Compound & Space group & Theory & Volume of the conventional unit cell (Z = 1) [Å³] \\
\hline
AuLa$_{4}$AsS$_{2}$ & #10 & r2SCAN+rVV10 & 219.2 \\